DFT results

HSE06 hybrid DFT run on LaBi₅O₉ [Cm] (remark: or more) finished: HSE06 hole effective mass along the heaviest direction = 50 m₀